Crystal  Space group  Case  Method  Remark  Result
ordered CaIrIn$_{1.5}$Al$_{0.5}$  #8  -  r²SCAN  -  absorption of a small sphere in water (400 to 700 nm) 19 μm²/μm³; absorption of a small sphere in water (700 to 1350 nm) 6.4 μm²/μm³
BiSb$_{11}$  #8  -  r²SCAN+rVV10  -  resistivity times mean free path along worst axis 124 ×10⁻¹⁶ Ω m²
ScHfIr$_{6}$  #123  -  r²SCAN  -  plasma frequency 5.73 eV; rms Fermi velocity 4.29 ×10⁵ m/s; resistivity times mean free path 7.49 ×10⁻¹⁶ Ω m²; lowest plasma frequency 5.70 eV; highest plasma frequency 5.79 eV; resistivity times mean free path along best axis 7.12 ×10⁻¹⁶ Ω m²
Gd2Cl3  C2/m  -  r²SCAN+rVV10  -  electron density of states mass 7.3 m_e; effective density of conduction states at 300 K 5e+20 per cm³; distance to the next conduction band of its spin 0.21 eV; hole mass 4.3 m_e; hole density of states mass 6.5 m_e; effective density of valence states at 300 K 4.1e+20 per cm³
TlSc(SO4)2  P-3m1  -  r²SCAN  -  hole mass (in the ab plane) 3.7 m_e; hole mass (along c) 5.0 m_e
P-Cu$_{2}$MoS$_{4}$  -  Cl on the S site (ClS)  HSE06  -  transition level above valence band (+1/0) 0.90 eV; transition level below conduction band (+1/0) 0.93 eV
Pd$_{4}$S  #114  -  r²SCAN  -  field gradient Vzz (S) 1.11 ×10²¹ V/m²; field gradient's asymmetry (S) 0.00; quadrupole coupling size (S) 1.86 MHz; highest NQR line (S) 0.931 MHz
Zn$_{2}$OS  #122  F on the S site (FS), growth conditions most conducive to defect formation  r²SCAN with HSE06 band edges  -  formation energy with Fermi level at valence band top (charge +1) -1.55 eV; formation energy with Fermi level at valence band top (charge 0) 0.98 eV; formation energy with Fermi level at valence band top (charge -1) 4.10 eV
Nb$_{5}$Mo$_{4}$Al (110) surface  #123  6.9 Å thick  HSE06  -  calculated band gap 0.00 eV
Ti$_{2}$MnIr$_{2}$PdAl$_{2}$  #115  -  MACE-MPA-0 (machine-learned potential)  -  shear modulus (Hill average) 62.35 GPa; Young's modulus (Hill average) 167.2 GPa; elastic constant C11 296.9 GPa; elastic constant C12 96.37 GPa; elastic constant C13 162.2 GPa; elastic constant C33 175.2 GPa
Zr$_{2}$VS$_{4}$Se$_{2}$  #156  pressure: 6 GPa  r²SCAN+rVV10  -  magnetic moment 0.10 μB per atom
Sr6ScCr(BO3)6  R-3  -  HSE06  -  sizes of the largest moments within atomic spheres (Cr) 2.46 μB
amorphous Hf2Si2O5N2  -  O on N's site  HSE06  this method missed its lab check in oxides; a learned potential made the glass; only 3 of 6 sites gave a value  standard deviation over sites of the vertical level above valence band (charge 0 to +1) 0.38 eV
Ir$_{2}$TiSn  #139  -  r²SCAN  -  nearest neighbours (Ir–Sn) 2.77 Å; nearest neighbours (Ir–Ti) 2.77 Å
NiAs-type MnSe  -  -  r²SCAN  -  isochoric specific heat at 298 K 0.359 J/(g K)
Ba$_{12}$SrCa$_{6}$  #148  -  r²SCAN  -  magnetisation 0.009 T; spin polarisation at Fermi level -13 %
HfTaPS  #44  -  r²SCAN  -  volume 16.4 Å³ per atom
Ba$_{2}$SI$_{2}$  #12  -  rVV10  -  volume 42.3 Å³ per atom
Hf$_{2}$NiN  #63  -  r²SCAN  -  reflectance (450 nm) 45 %; reflectance (550 nm) 45 %; reflectance (633 nm) 47 %; reflectance (650 nm) 49 %
Al$_{3}$B$_{2}$As$_{5}$  #44  -  r²SCAN  -  lowest optical phonon at the zone centre (negative if imaginary) 82.61 cm⁻¹
Ti$_{3}$Fe$_{2}$Co  #8  same cell size and shape as Mn$_{3}$Fe$_{2}$Co  PBEsol  -  mean distance to the nearest neighbour 2.338 Å; mean distance from the Ti site to its 8 nearest neighbours 2.421 Å
LuPdAs  P-62m  -  r²SCAN  -  interband ε2 (0.5 eV) 15; interband ε2 (0.75 eV) 8.4; interband ε2 (1 eV) 11; interband ε2 (1.25 eV) 11; interband ε2 (1.5 eV) 12; interband ε2 (2 eV) 18
HI$_{3}$O$_{8}$  #14  -  r²SCAN+rVV10  -  electron mass (at 19° from the normal to the ab plane) 0.34 m_e; electron mass (along b) 1.0 m_e; electron mass (at 19° from a) 1.3 m_e
Sr$_{3}$Mg$_{7}$Ge$_{4}$  #12  -  r²SCAN  metallic, and in good metals electrons carry most of the heat  bulk over shear modulus 1.26; longitudinal sound speed 5.12 km/s; transverse sound speed 3.18 km/s; mean sound speed 3.50 km/s; Debye temperature 361 K; minimum lattice thermal conductivity 0.76 W/(m K)